First-principles data

SrPd$_{3}$H$_{2}$ (R$\bar{3}$m)
functional: DFT-r2SCAN
formation energy per atom: -0.4 eV/atom

CdHf2N3 (R-3m)
functional: r2SCAN+rVV10
formation energy per atom: -1.4 eV/atom

Cs3H6NaRu (No. 166)
functional: DFT-r2SCAN
formation energy per atom: -0.2 eV/atom

MoSeI (F$\bar{4}$3m)
functional: DFT-r2SCAN
formation energy per atom: -0.6 eV/atom

RbPt2Se3 (R-3m)
functional: r2SCAN+rVV10
formation energy per atom: -0.7 eV/atom

LaAsTe (Pnma)
functional: DFT-r2SCAN
formation energy per atom: -1.5 eV/atom

Pt2Si2Sm (No. 139)
functional: DFT-PBE
formation energy per atom: -1.0 eV/atom

Li2ZnI4 (Pmn21)
functional: r2SCAN+rVV10
formation energy per atom: -1.1 eV/atom

IrCuAl$_{4}$ (I422)
functional: DFT-r2SCAN
formation energy per atom: -0.4 eV/atom

As2O3 (P41212)
functional: r2SCAN+D4
formation energy per atom: -1.3 eV/atom
experiment: As2O3 (claudetite (monoclinic), P21/c): formation enthalpy -654.8 kJ/mol

Mo$_{2}$OsB$_{2}$ (P4/mbm)
functional: DFT-PBE
formation energy per atom: -0.3 eV/atom

AgMn2FeTe4 (P2221)
functional: DFT-r2SCAN
formation energy per atom: -0.3 eV/atom

C15 YFe$_{2}$ (Fd$\bar{3}$m)
functional: DFT-PBE
formation energy per atom: -0.1 eV/atom

Li$_{2}$PdGa$_{2}$ (I4$_{1}$/amd)
functional: DFT-PBE
formation energy per atom: -0.4 eV/atom

Cs$_{2}$TlF$_{3}$ (P$\bar{3}$m1)
functional: DFT-HSE06
formation energy per atom: -2.4 eV/atom

PaCI3 (C2/m)
functional: r2SCAN+rVV10
formation energy per atom: -0.7 eV/atom

HgPdV$_{2}$S$_{4}$ (C2/m), non-spin-polarized
functional: DFT-r2SCAN
formation energy per atom: -0.7 eV/atom

NbBO$_{4}$ (I4$_{1}$/amd)
functional: r2SCAN+rVV10
formation energy per atom: -2.9 eV/atom

silver(I) sulfide (P2$_{1}$2$_{1}$2$_{1}$)
functional: r2SCAN+rVV10
formation energy per atom: -0.1 eV/atom
experiment: Ag2S (β, acanthite, P21/c): formation enthalpy -7.6 kcal/mol

ordered Zr$_{0.5}$Ti$_{0.5}$Te$_{2}$ (P$\bar{3}$m1)
functional: r2SCAN+D4
formation energy per atom: -0.9 eV/atom

Nb2CS (P-6m2)
functional: DFT-r2SCAN
formation energy per atom: -0.8 eV/atom

lutetium trifluoride (Pnma)
functional: DFT-r2SCAN
formation energy per atom: -4.4 eV/atom
experiment: formation enthalpy -1701 kJ/mol, or -4.407 eV/atom (298 K)

Re$_{2}$N (P6$_{3}$/mmc)
functional: DFT-r2SCAN
formation energy per atom: -0.1 eV/atom
experiment: Re2N (phase not stated): formation enthalpy 1 kcal/mol, or 0.0145 eV/atom (298 K)

LiCa$_{2}$Al (P4/mmm)
functional: DFT-PBEsol
formation energy per atom: -0.1 eV/atom

TaHf$_{2}$C$_{3}$ (P$\bar{3}$m1)
functional: DFT-PBEsol
formation energy per atom: -0.9 eV/atom

FeNiSn (P63/mmc)
functional: DFT-r2SCAN
formation energy per atom: 0.0 eV/atom

CsZnAsSe$_{4}$ (I222)
functional: DFT-r2SCAN
formation energy per atom: -0.6 eV/atom

CuNi4O5 (I4/m)
functional: DFT-r2SCAN
formation energy per atom: -1.0 eV/atom

Cs$_{4}$Co$_{2}$Al$_{2}$O$_{9}$ (P$\bar{3}$)
functional: r2SCAN+U
formation energy per atom: -1.9 eV/atom

MnOsF$_{6}$ (R$\bar{3}$)
functional: DFT-r2SCAN
formation energy per atom: -2.3 eV/atom

MoCo$_{2}$Al (P4/mmm)
functional: SevenNet-0 (machine-learned potential)
formation energy per atom: -0.2 eV/atom

BaSnN$_{2}$ (R$\bar{3}$m)
functional: DFT-r2SCAN
formation energy per atom: -0.2 eV/atom